DFT results

At the r2SCAN level, KNbWO$_{6}$ (No. 6) shows a conventional cell volume of 233.1 Å³, a number of formula units Z of 2 and a volume per atom of 12.95 Å³.
At the SevenNet-0 (machine-learned potential) level, BaPdAgIn$_{2}$ (No. 107) shows a conventional cell volume (Z = 2) of 270.0 Å³ and a volume per atom of 27.00 Å³.
According to PBEsol, LiNO3 (R-3c) has a conventional cell volume (hexagonal axes, 30 atoms) of 283.4 Å³ and a volume per atom of 9.448 Å³.
At the r2SCAN+rVV10 level, YTiGe (No. 139) shows a conventional cell volume (Z = 4) of 251.6 Å³.
According to LDA, Cs$_{4}$Cd$_{2}$SnSi (No. 38) has a conventional cell volume (16 atoms) of 631.6 Å³.
At the MACE-MPA-0 (machine-learned potential) level, Ba$_{2}$H$_{3}$NO$_{6}$ (No. 189) shows a conventional cell volume of 165.8 Å³, a number of atoms in the cell of 12 and a volume per atom of 13.82 Å³.
At the r2SCAN level, YScZn (No. 129) shows a conventional cell volume of 143.5 Å³ and a number of atoms in the cell of 6.
According to SCAN, RuIrSi$_{2}$ (No. 123) has a conventional cell volume (4 atoms) of 50.06 Å³.
According to r2SCAN, L12 Ni$_{3}$Pt has a conventional cell volume (4 atoms) of 47.56 Å³ and a volume per atom of 11.89 Å³.
At the r2SCAN level, Ba2TlNbO6 (R-3) shows a conventional cell volume (hexagonal axes) of 448.8 Å³ and a number of atoms in the cell of 30.
At the HSE06 level, Ca2RhAgN (P4/mmm) shows a conventional cell volume of 96.98 Å³, a number of formula units Z of 1 and a volume per atom of 19.40 Å³.
According to PET-MAD-S 1.6+D3(BJ) (machine-learned potential), GaInAsSb (No. 160) has a conventional cell volume (hexagonal axes) of 338.1 Å³ and a number of formula units Z of 3.
According to r2SCAN, Hf$_{2}$ZrS$_{6}$ (No. 12) has a conventional cell volume (Z = 2) of 426.6 Å³ and a volume per atom of 23.70 Å³.
At the HISS level, Y3Tl (Pm-3m) shows a conventional cell volume of 117.5 Å³ and a number of atoms in the cell of 4.
At the rVV10 level, ethylene glycol (C$_{2}$H$_{6}$O$_{2}$) shows a conventional cell volume of 307.0 Å³ and a number of atoms in the cell of 40.
At the LDA level, AlCu (No. 166) shows a conventional cell volume (hexagonal axes, 6 atoms) of 76.96 Å³.